Computed values

r2SCAN predicts that LiPd2Al [I4/mmm, tetragonal] has a G of 48 GPa and an elastic modulus of 129 GPa. r2SCAN gives Ca15Ge8SiO32 [P1, triclinic] a G of 43 GPa and an elastic modulus of 110 GPa. r2SCAN predicts that CaLaCuSi3 [Fmmm, orthorhombic] has a G of 60.5 GPa, an elastic modulus of 146 GPa, a Poisson coefficient of 0.21, a calculated density of 4.32 g/cm^3, a bulk modulus of elasticity of 80.9 GPa and a universal anisotropy of 0.21. r²SCAN+rVV10 predicts that Ba4CuInS6 [P21/c, monoclinic] has a G of 23.6 GPa, an elastic modulus of 59.0 GPa, a Poisson coefficient of 0.25, a calculated density of 4.65 g/cm^3, a bulk modulus of elasticity of 38.5 GPa and a universal anisotropy of 0.29.